compound	symmetry	method	remark	heat of formation [eV per atom]	expt.
CsSrBi	P4/nmm	SCAN+rVV10	doubtful: it includes the strain energy of another functional's geometry	-0.83	-
Ga₃In₂S₂	R3̄m	vdW-DF3-opt1	doubtful: it includes the strain energy of another functional's geometry	-0.11	-
Ba₄PN	P2/m	r²SCAN+rVV10	-	-0.77	-
Ga₂Sn₂S₅	Pna2₁	r²SCAN+D4	-	-0.70	-
Tl₃TaS₂	R3m	rev-vdW-DF2	-	-0.60	-
W₂CSe₂	R3̄m	RPA@r²SCAN	-	-0.21	-
Na₃AlF₆	P2₁/c	r²SCAN	-	-3.40	formation enthalpy = -3301.2 kJ/mol
Mg₄AuSn	R3̄m	r²SCAN	-	-0.33	-
orthorhombic NiGe	-	MACE-MPA-0 (machine-learned potential)	-	-0.31	-
Mn₂RhTe₆	P2₁/c	r²SCAN	-	-0.37	-
ordered Cs₀.₇₅Rb₀.₂₅Au	P3̄m1	r²SCAN	-	-0.28	-
LuPdAu₃	Cm	GGA-PBEsol	-	-0.64	-
Au₄In₄Te₃Se₅	P1	r²SCAN	-	-0.42	-
Ba3CS	P4/nmm	r²SCAN	-	-0.99	-
KCd₂Zn₂As₃	R3̄m	GGA-PBEsol	-	-0.22	-
RbSbSeO₆	P312	r²SCAN	-	-1.23	-